Computed values

CuCoF4 (Cmmm) by r2SCAN+U => B0 121 GPa
Zr3W2O10 (P21/c) by HSE => B0 247 GPa, HSE06 shear modulus G 116 GPa, HSE06 Young's modulus 301 GPa